Simulation summary

Task: estimate the DFT (r2SCAN) result for BiInPt6 (P4/mmm).
Answer: real part of the dielectric constant at a wavelength of 633 nm 3.2 and imaginary part of the dielectric constant at a wavelength of 633 nm 39

Q: What does DFT (r2SCAN) give for CuPdSrSb2 (P4/nmm)?
A: The real part of the dielectric constant at a wavelength of 633 nm is -0.01 and the imaginary part of the dielectric constant at a wavelength of 633 nm is 5.1.